Calculated properties

crystal  space group  system  method  remark  result
AgF4Na  I4/mcm, no. 140  -  PET-MAD-S 1.6 (machine-learned potential)  -  formation energy from the elements -1.91 eV/atom
SnTi5  Cmmm, no. 65  -  HSE06 hybrid DFT  -  formation energy from the elements -0.20 eV/atom
beta-copper thiocyanate  P6_3mc, no. 186  P-for-S substitution (P_{S}), equilibrated with the crystal's decomposition phases  r2SCAN with HSE06 band edges  -  defect formation enthalpy with the Fermi energy at midgap 1.05 eV
Cs2MgTiS4  Fddd  -  r2SCAN+rVV10  -  closest Ti–S contact distance 2.27 angstrom; closest Mg–S contact distance 2.42 angstrom; closest Cs–S contact distance 3.63 angstrom
AgCsKSb  P2_1/m, no. 11  -3.6% (001) biaxial strain, out-of-plane dimension fixed  BEEF-vdW  -  energy difference ΔE with respect to the unstrained lattice 11.34 meV per atom; mean in-plane stress σ∥ (positive = tensile) -1.324 GPa
Au (111)/As2Te3 (100) contact  -  -  r2SCAN+rVV10 with HSE06 band edges  this method failed a lab check: a barrier's change between two metals on one substrate  φBn 0.0737 eV; φBp 0.591 eV
La2Ir3CuGa4  P-4m2  -  r2SCAN meta-GGA  -  ħω_p 4.02 eV; rms electron group velocity at EF 4.21 ×10⁵ m/s; interconnect figure of merit ρλ 13.4 ×10⁻¹⁶ Ω m²; minimum plasma frequency 2.58 eV; plasma frequency along the direction where it is highest 4.57 eV; figure of merit ρλ along the optimal transport axis 10.4 ×10⁻¹⁶ Ω m²
amorphous Si57Ca43 oxide  -  -  r2SCAN+rVV10  a learned potential made the glass  density 2.69 g/cc
rock-salt HfN  Fm-3m  -  r2SCAN meta-GGA  -  volume-specific absorption cross-section σ_abs/V of a small sphere in H₂O (400–700 nm) 65 μm²/μm³; volume-specific absorption cross-section σ_abs/V of a small sphere in H₂O (700–1350 nm) 0.46 μm²/μm³
Pbam Ti9Se2(010) on C2/c GdNbO4(110)  -  -  r2SCAN+rVV10  this method failed a lab check: work of separation  ideal work of separation (W_sep) 1.22 J/m²
Sr2ZnAsP  Pmmn  -  r2SCAN+rVV10  -  net magnetization 0.00 μ_B/atom
BIn4Sb5  Imm2, no. 44  +1% (001) biaxial strain, out-of-plane dimension fixed  DFT (PBEsol)  -  lowest zone-center optical phonon frequency (negative if imaginary) 34.28 1/cm